Computed values

Q: What does DFT-r2SCAN give for Ba3 Nb4 O12 (space group Im-3m, no. 229)?
A: The volume of the unit cell is 532.0 Å³ and the number of atoms in the cell is 38.

Task: estimate the DFT-HSE06 result for CaRu2H6 (space group Pnma).
Answer: volume of the unit cell (36 atoms) 292.7 Å³

Q: What does DFT-r2SCAN give for Al6 Ba5 O14 (space group Cmc21, no. 36)?
A: The volume of the unit cell is 1532 Å³, the number of formula units Z is 4 and the volume per atom is 15.32 Å³.

Q: What does MACE-MPA-0 (machine-learned potential) give for Sr2CuO4 (space group I4/mmm)?
A: The volume of the unit cell is 190.3 Å³ and the number of atoms in the cell is 14.

Q: What does PET-OMat-S (machine-learned potential) give for I6 In2 La1 Na1 (space group R3, no. 146)?
A: The volume of the unit cell (hexagonal axes) is 1405 Å³ and the number of atoms in the cell is 30.

Q: What does DFT-r2SCAN give for Ni1 Rh1 Ru1 V1 (space group Pmmm, no. 47)?
A: The volume of the unit cell (4 atoms) is 50.36 Å³.

Task: estimate the MACE-MPA-0 (machine-learned potential) result for SrAg4Ge3 (space group P4/mmm).
Answer: volume of the unit cell (8 atoms) 172.2 Å³

Task: estimate the r²SCAN+rVV10 result for Ba6 Cu1 Pd2 (space group C2/m, no. 12).
Answer: volume of the unit cell 804.8 Å³ and number of atoms in the cell 18